DFT results

When Ti2SiAs (Cmcm) is calculated with r²SCAN, the cell volume V (Z = 4) is 254.2 Å³.

We ran r²SCAN on Ti2Ga2N (C2/m) and found that its cell volume V (60 atoms) is 818.4 Å³.

When C11H15ClN2O2 (P2_1/m) is calculated with r2SCAN+rVV10, the cell volume V (Z = 2) is 544.4 Å³.

We ran r²SCAN on Zn4CO (P2_1) and found that its cell volume V (Z = 8) is 657.1 Å³ and its volume per atom is 13.69 Å³.

When ScInO (R-3m) is calculated with SevenNet-0 (machine-learned potential) (remark: doubtful: it relaxed to a cell whose proportions differ from the given one's by over 8%), the cell volume V (hexagonal axes) is 341.9 Å³ and the number of atoms in the cell is 18.

We ran MACE-MPA-0 (machine-learned potential) on MgZn3Se3Te (Cm) and found that its cell volume V is 417.8 Å³ and its number of formula units Z is 2.

We ran PET-OMat-S (machine-learned potential) on ScAuPd4 (F-43m) and found that its cell volume V is 407.7 Å³ and its number of formula units Z is 4.

We ran GGA-PBE on NiGa2S4 (P-3m1) and found that its cell volume V is 150.6 Å³, its number of atoms in the cell is 7 and its volume per atom is 21.52 Å³.

We ran r²SCAN on KScZr2O2N2 (R-3m) and found that its cell volume V (hexagonal axes) is 310.3 Å³ and its number of atoms in the cell is 24.

When Zr2Pd2GaBi (I-42d) is calculated with r²SCAN, the cell volume V (Z = 4) is 505.7 Å³.

We ran r²SCAN on Th2S3-type Ti2O3 and found that its cell volume V (Z = 4) is 179.8 Å³.

When CsCuMnF6 (P-1) is calculated with r2SCAN+U, the cell volume V is 281.2 Å³ and the number of formula units Z is 2.

We ran PET-OMAD-S (machine-learned potential) on Ta3ZrW2 (P4/mmm) and found that its cell volume V is 105.6 Å³ and its number of atoms in the cell is 6.

We ran BEEF-vdW on Ga5AlN4As2 (P3m1) and found that its cell volume V (12 atoms) is 182.6 Å³.

When SnSiO4 (Cmmm) is calculated with SevenNet-l3i5+D3(BJ) (machine-learned potential), the cell volume V (12 atoms) is 119.7 Å³.

We ran GFN1-xTB (tight binding) on Ge and found that its cell volume V (8 atoms) is 195.1 Å³ and its volume per atom is 24.39 Å³.